DFT results

Calculations on Al3Mo2B10 in P6/mmm, #191 (pair: Al Mo) with a learned potential, in random cells that it relaxed and DFT didn't yield an ordering energy by a learned potential, in cells that it relaxed and DFT didn't of -16 meV per atom.
Calculations on Zr2Nb3Se in P4/nmm (pair: Nb Zr) with a learned potential, in random cells that it relaxed and DFT didn't yield an ordering energy by a learned potential, in cells that it relaxed and DFT didn't of 122 meV per atom.
Calculations on TaSeS in P63/mmc (pair: S Se) with a learned potential, in random cells that it relaxed and DFT didn't yield an ordering energy by a learned potential, in cells that it relaxed and DFT didn't of -5 meV per atom.